Simulation summary

Crystal & Symmetry & Method & Birefringence at 589 nm (if below the direct band gap) & sub-direct-gap refractive index n(589 nm) \\
\hline
Zr₅YO₁₂ & P1, no. 1 & r2SCAN with independent particles and HSE06's gap, at 589 nm & 0.397 & 2.35 \\
SnZnO₂ & Pbca, no. 61 & r2SCAN with independent particles and HSE06's gap, at 589 nm & 0.027 & 2.26 \\